First-principles data

Compound	Space group	Theory	Result
V3RuIr2	P4/mmm	r²SCAN	absorptive part of the interband relative permittivity at 0.5 eV 74; absorptive part of the interband relative permittivity at 0.75 eV 36; absorptive part of the interband relative permittivity at 1 eV 34; absorptive part of the interband relative permittivity at 1.25 eV 33; absorptive part of the interband relative permittivity at 1.5 eV 36; absorptive part of the interband relative permittivity at 2 eV 39
Ce3Ni2Sn7	Cmmm	r²SCAN	absorptive part of the interband relative permittivity at 3 eV 17; absorptive part of the interband relative permittivity at 5 eV 8.5
hexagonal Sc2Pd3Ag3	P63/mmc, hexagonal	r²SCAN	absorptive part of the interband relative permittivity at 0.5 eV 62; absorptive part of the interband relative permittivity at 0.75 eV 45; absorptive part of the interband relative permittivity at 1 eV 29; absorptive part of the interband relative permittivity at 1.25 eV 28; absorptive part of the interband relative permittivity at 1.5 eV 27; absorptive part of the interband relative permittivity at 2 eV 28
orthorhombic PtCuZn	Imm2, orthorhombic	r²SCAN	absorptive part of the interband relative permittivity at 0.5 eV 20; absorptive part of the interband relative permittivity at 0.75 eV 19; absorptive part of the interband relative permittivity at 1 eV 22; absorptive part of the interband relative permittivity at 1.25 eV 18; absorptive part of the interband relative permittivity at 1.5 eV 17; absorptive part of the interband relative permittivity at 2 eV 16